Computed values

According to r²SCAN, monoclinic PdAg4Sn (space group C2/m) has a conventional cell volume (12 atoms) of 212.0 Å³.